Computed values

Q: What does r²SCAN give for Ni3Si2 (space group Pnma)?
A: The volume of the conventional unit cell is 230.6 Å³, the number of atoms in the cell is 20 and the volume per atom is 11.53 Å³.

Task: estimate the r²SCAN result for BaCsGe4Rh4 (space group P4/nmm).
Answer: cell volume 465.6 Å³, number of formula units Z 2 and volume per atom 23.28 Å³